First-principles data

R-3c AlF3(01-12) on Fm-3m ZrO2(110) by r2SCAN+rVV10 with HSE06 band edges => valence band offset (AlF₃ relative to ZrO₂) -7.62 eV, conduction band offset (AlF₃ relative to ZrO₂) -1.87 eV
PtN2 in Pa-3, Ni substituting for Pt, 1 in 16 by vdW-DF-cx (remark: doubtful: it includes the strain energy of another functional's geometry) => substitutional energy 0.21 eV
BaCl₆Pu in R-3 by r2SCAN+U => barium 5p occupation number per atom 6.0, barycentre of the filled part of the Ba 5p band referenced to the valence band edge E_v -10.86 eV, plutonium 6d occupation number per atom 2.2, plutonium 5f occupation number per atom 4.8, barycentre of the filled part of the Pu 5f band referenced to the valence band edge E_v -1.48 eV, chlorine 3p occupation number per atom 5.4
Tb2CBrCl in P3m1 by r2SCAN+rVV10 shifted to the HSE06 gap => refractive index in the long-wavelength limit 2.65, high-frequency dielectric constant 7.04, index of refraction n for 589 nm light 2.38, long-wavelength birefringence 0.384, birefringence at a wavelength of 589 nm 0.261, direct absorption onset at α = 1 μm⁻¹ 1.48 eV